Computed values

[DFT (r2SCAN)] YLa₃O₆ (space group R3̄, no. 148), O(1s) photoemission peak, reference: IrO2, in space group 136: binding energy with respect to the top of the valence band = 527.23 eV, core-level shift = -2.77 eV, initial-state shift = -4.16 eV, screening contribution to the core-level shift = 1.39 eV
[r²SCAN+U] jacobsite (Fe₂MnO₄), Mn(2p3/2) photoemission peak: binding energy with respect to the top of the valence band = 641.93 eV
[hybrid DFT (HSE06)] SrAg2V4O12 (space group P4/nbm), Ag 3d5/2 core level: binding energy with respect to the top of the valence band = 363.46 eV
[hybrid DFT (HSE06)] PNF₂ (space group Cmc2₁, no. 36), P(2p3/2) photoemission peak: binding energy with respect to the top of the valence band = 131.58 eV
[hybrid DFT (HSE06)] ordered ZnTe₀.₇₅Se₀.₂₅ (space group P4̄3m, no. 215), Zn(2p3/2) photoemission peak: binding energy with respect to the top of the valence band = 1018.67 eV
[hybrid DFT (HSE06)] cuprite (Cu₂O), O(1s) photoemission peak: binding energy with respect to the top of the valence band = 529.41 eV
[hybrid DFT (HSE06)] CuBa₂Si₂O₇ (space group P4̄2₁m, no. 113), Ba(3d5/2) photoemission peak: binding energy with respect to the top of the valence band = 773.39 eV
[hybrid DFT (HSE06)] orthorhombic CuSrO₂, Sr(3d5/2) photoemission peak: binding energy with respect to the top of the valence band = 130.07 eV
[DFT (r2SCAN)] ordered AgInSe₀.₅S₁.₅ (space group C2, no. 5), Se(3d) photoemission peak, reference: 2H-NbSe2, in space group 194: binding energy with respect to the top of the valence band = 53.65 eV, core-level shift = 0.55 eV, initial-state shift = -0.06 eV, screening contribution to the core-level shift = 0.60 eV
[hybrid DFT (HSE06)] Gd2Ti2O7 (space group Fd-3m), Ti 2p3/2 core level: binding energy with respect to the top of the valence band = 455.39 eV
[hybrid DFT (HSE06)] SnMgAg₂S₄ (space group I4̄, no. 82), Mg(2p3/2) photoemission peak: binding energy with respect to the top of the valence band = 49.22 eV
[DFT (r2SCAN)] orthorhombic perovskite AlScO₃, Sc(2p) photoemission peak, reference: scandium, in space group 194: binding energy with respect to the top of the valence band = 398.78 eV, core-level shift = 0.48 eV, initial-state shift = -2.06 eV, screening contribution to the core-level shift = 2.54 eV